Simulation summary

According to r²SCAN, Ga₂ZrMg (space group P4/mmm, no. 123) has an energy above hull (E_hull) of 8 meV/atom, a cohesive energy of 3.75 eV atom⁻¹, a Fermi-level density of states of 0.27 per eV per atom, an unenhanced Sommerfeld coefficient γ of 2.56 mJ/(mol K²) and a ρ_calc of 5.93 g cm⁻³. At the r²SCAN level, Rh₆Fe₂B (space group Fm-3m, no. 225) shows an energy above hull (E_hull) of 30 meV/atom, a cohesive energy of 5.53 eV atom⁻¹, a Fermi-level density of states of 0.61 per eV per atom, an unenhanced Sommerfeld coefficient γ of 12.87 mJ/(mol K²) and a ρ_calc of 10.42 g cm⁻³. According to r2SCAN+rVV10, Tl₃Rb₃As₂ (space group Cmcm, no. 63) has an energy above hull (E_hull) of 0.0 meV/atom, a cohesive energy of 2.32 eV atom⁻¹, a Fermi-level density of states of 0.25 per eV per atom, an unenhanced Sommerfeld coefficient γ of 4.72 mJ/(mol K²), a ρ_calc of 6.21 g cm⁻³ and a formation energy per atom including spin-orbit coupling of -0.359 eV atom⁻¹. At the r²SCAN level, CuY₂Si₃ (space group Fmmm, no. 69) shows an energy above hull (E_hull) of 0.0 meV/atom, a cohesive energy of 5.16 eV atom⁻¹, a Fermi-level density of states of 0.26 per eV per atom, an unenhanced Sommerfeld coefficient γ of 3.72 mJ/(mol K²) and a ρ_calc of 4.83 g cm⁻³. At the r²SCAN level, AlIrV₂ (space group F-43m, no. 216) shows an energy above hull (E_hull) of 22 meV/atom, a cohesive energy of 5.65 eV atom⁻¹, a Fermi-level density of states of 0.54 per eV per atom, an unenhanced Sommerfeld coefficient γ of 5.12 mJ/(mol K²), a ρ_calc of 9.66 g cm⁻³ and a formation energy per atom including spin-orbit coupling of -0.636 eV atom⁻¹. At the r²SCAN level, Li₂K₃F₇ (space group P2/m, no. 10) shows an energy above hull (E_hull) of 41 meV/atom, a cohesive energy of 3.52 eV atom⁻¹, a Fermi-level density of states of 0.39 per eV per atom, an unenhanced Sommerfeld coefficient γ of 10.9 mJ/(mol K²) and a ρ_calc of 2.68 g cm⁻³. According to r²SCAN, IrSrGe (space group P-6m2, no. 187) has an energy above hull (E_hull) of 62 meV/atom, a cohesive energy of 4.88 eV atom⁻¹, a Fermi-level density of states of 0.62 per eV per atom, an unenhanced Sommerfeld coefficient γ of 4.38 mJ/(mol K²), a ρ_calc of 8.22 g cm⁻³ and a formation energy per atom including spin-orbit coupling of -0.603 eV atom⁻¹. According to r2SCAN+rVV10, La2SiAs (space group Cmcm) has an energy above hull (E_hull) of 37 meV/atom, a cohesive energy of 5.38 eV atom⁻¹, a Fermi-level density of states of 0.45 per eV per atom, an unenhanced Sommerfeld coefficient γ of 4.28 mJ/(mol K²) and a ρ_calc of 5.63 g cm⁻³. At the r²SCAN level, AgTa3S6 (space group P63/mcm) shows an energy above hull (E_hull) of 8 meV/atom, a cohesive energy of 5.53 eV atom⁻¹, a Fermi-level density of states of 0.46 per eV per atom, an unenhanced Sommerfeld coefficient γ of 10.8 mJ/(mol K²), a ρ_calc of 7.06 g cm⁻³ and a formation energy per atom including spin-orbit coupling of -1.085 eV atom⁻¹. According to r²SCAN, Sr4Zn2AlSi5 (space group P-6m2) has an energy above hull (E_hull) of 41 meV/atom, a cohesive energy of 3.55 eV atom⁻¹, a Fermi-level density of states of 0.35 per eV per atom, an unenhanced Sommerfeld coefficient γ of 10.1 mJ/(mol K²) and a ρ_calc of 3.74 g cm⁻³. According to r²SCAN, Sc₆GeAs₂S₃ (space group C2/m, no. 12) has an energy above hull (E_hull) of 12 meV/atom, a cohesive energy of 5.32 eV atom⁻¹, a Fermi-level density of states of 0.29 per eV per atom, an unenhanced Sommerfeld coefficient γ of 8.2 mJ/(mol K²) and a ρ_calc of 4.23 g cm⁻³. According to r²SCAN, BiSrBa₂O₆ (space group P2₁/c, no. 14) has an energy above hull (E_hull) of 62 meV/atom, a cohesive energy of 4.71 eV atom⁻¹, a Fermi-level density of states of 0.43 per eV per atom, an unenhanced Sommerfeld coefficient γ of 10.2 mJ/(mol K²), a ρ_calc of 6.40 g cm⁻³ and a formation energy per atom including spin-orbit coupling of -2.143 eV atom⁻¹.